CoAsO4 (space group #30) by PBEsol (remark: doubtful: it includes the strain energy of another functional's geometry) → energy relative to the P2/m structure 27.13 meV/atom